Calculated properties

SCAN+rVV10 gives VMnAl (space group I4mm) a volume of the unit cell of 74.91 Å³ and a number of atoms in the cell of 6.